First-principles data

crystal & space group & functional & remark & result \\
\hline
amorphous hafnium yttrium tantalum oxide (Y/(Hf+Y+Ta) = 0.34, Ta/(Hf+Y+Ta) = 0.1) & - & r²SCAN+rVV10 & a learned potential made the glass & density 8.00 g cm⁻³ \\
amorphous Si95B5 oxynitride with 95% N & - & r²SCAN+rVV10 & a learned potential made the glass & density 2.99 g cm⁻³ \\
Sr$_2$Ag$_2$O$_3$ & P$\bar{1}$, No. 2 & r2SCAN meta-GGA & - & density 5.62 g cm⁻³; energy relative to competing phases 184 meV atom⁻¹; cohesive energy per atom 4.18 eV atom⁻¹ \\
Ce$_2$Ru$_2$Pb & Cmmm, No. 65 & r2SCAN meta-GGA & - & density 10.19 g cm⁻³; energy relative to competing phases 22 meV atom⁻¹; cohesive energy per atom 5.17 eV atom⁻¹; N(E$_F$) 0.70 per eV per atom \\